Computed values

| Formula | Symmetry | Functional | Result |
|---|---|---|---|
| Cd1 Ge2 O7 Sn1 | C2 | GGA-PBEsol | conventional cell volume (Z = 2) 284.9 Å³ |
| Ba1 O12 P4 Sr1 | P2/m | MACE-MPA-0+D3(BJ) (machine-learned potential) | conventional cell volume 203.6 Å³; number of formula units Z 1 |